1. CsSi(P2O7)F (P21), at 300 K: r2SCAN meta-GGA median speed of heat-carrying phonons along the lowest-κ direction 1.4 km/s, median lifetime of heat-carrying phonons along the direction of lowest thermal conductivity 15 ps
2. a-Al₀.₄₁Si₀.₃₅Ba₀.₂₄O₁.₅₅: r²SCAN+rVV10 (remark: a learned potential made the glass; this method failed its lab check; its conductivities tend to be low) Allen–Feldman κ at 100 K 0.349 W/m-K, Allen–Feldman κ at 150 K 0.479 W/m-K, Allen–Feldman κ at 200 K 0.569 W/m-K, Allen–Feldman κ at 250 K 0.634 W/m-K, Allen–Feldman κ at 400 K 0.746 W/m-K, Allen–Feldman κ at 500 K 0.785 W/m-K
3. Ta6NbRu3 (P21/m): r2SCAN meta-GGA ρλ along the worst axis 18.3 ×10⁻¹⁶ Ω m²
4. YAuSe2 (Pmn21): r²SCAN and r²SCAN+rVV10 ion-clamped dielectric constant 8.52, ε_ion 11.3, refractive index 2.92, Δn 0.277, reflectance in the transparent region below the gap 0.240, electronic part of the polarisability (αel) 17.0 Å³ per formula unit